Simulation summary

Formula & Space group & Theory & Result \\
\hline
tetragonal Cu$_{2}$MgTiS$_{4}$ & I$\bar{4}$2m & r2SCAN meta-GGA & shear modulus 21.8 GPa; Young's modulus 59.7 GPa; Poisson ratio 0.37; density 3.47 g/cm³; hydrostatic bulk modulus 77.4 GPa; universal anisotropy index 0.59 \\
orthorhombic YCu$_{4}$Al & Cmmm & r2SCAN meta-GGA & shear modulus 55 GPa; Young's modulus 143 GPa \\
orthorhombic CdTlAs & Pnma & r2SCAN meta-GGA & shear modulus 19 GPa; Young's modulus 51 GPa \\
cubic TiV$_{3}$N$_{4}$ & Pm$\bar{3}$m & r2SCAN meta-GGA & shear modulus 160 GPa; Young's modulus 403 GPa; Poisson ratio 0.26; density 5.84 g/cm³; hydrostatic bulk modulus 281 GPa; universal anisotropy index 0.06 \\
tetragonal Fe$_{5}$Co$_{4}$Al & P4/mmm & r2SCAN meta-GGA & shear modulus 96 GPa; Young's modulus 245 GPa \\
orthorhombic Lu$_{3}$Co$_{2}$Ge$_{7}$ & Cmmm & r2SCAN meta-GGA & shear modulus 47 GPa; Young's modulus 122 GPa \\
tetragonal Fe$_{3}$Ir$_{4}$Ga & P4$_{2}$/mmc & r2SCAN meta-GGA & shear modulus 90 GPa; Young's modulus 241 GPa \\
rhombohedral Ti$_{2}$TaMo$_{2}$ & R$\bar{3}$m & r2SCAN meta-GGA & shear modulus 65.4 GPa; Young's modulus 175 GPa; Poisson ratio 0.34; density 9.48 g/cm³; hydrostatic bulk modulus 184 GPa \\
ScHf2Ru3 & P4/mmm & r2SCAN meta-GGA & shear modulus 95.9 GPa; Young's modulus 246 GPa; Poisson ratio 0.28; density 11.7 g/cm³; hydrostatic bulk modulus 190 GPa; universal anisotropy index 0.39 \\
tetragonal Zr$_{4}$RhZn & P4/mmm & r2SCAN meta-GGA & shear modulus 50.0 GPa; Young's modulus 132 GPa; Poisson ratio 0.32; density 7.45 g/cm³; hydrostatic bulk modulus 121 GPa; universal anisotropy index 0.34 \\
La2GaAl3 & Fmmm & r2SCAN meta-GGA & shear modulus 51.5 GPa; Young's modulus 123 GPa; Poisson ratio 0.19; density 4.70 g/cm³; hydrostatic bulk modulus 64.2 GPa; universal anisotropy index 0.24 \\
hexagonal La$_{4}$Zn$_{3}$Si$_{5}$ & P$\bar{6}$m2 & r2SCAN meta-GGA & shear modulus 58.5 GPa; Young's modulus 142 GPa; Poisson ratio 0.21; density 5.55 g/cm³; hydrostatic bulk modulus 81.1 GPa; universal anisotropy index 0.07 \\